{"formula": "V3Re", "sg": "Fm-3m, #225", "case": "gap: HSE06", "xc": "r²SCAN, with independent particles", "thickness for an optical density of 3 at 193 nm [nm]": 40, "film's refractive index n at 193 nm": 0.75, "film's extinction coefficient k at 193 nm": 2.83}
{"formula": "Hf3CuSi3", "sg": "C2/m, #12", "case": "gap: HSE06", "xc": "r²SCAN, with independent particles", "thickness for an optical density of 3 at 193 nm [nm]": 43, "film's refractive index n at 193 nm": 2.07, "film's extinction coefficient k at 193 nm": 2.42}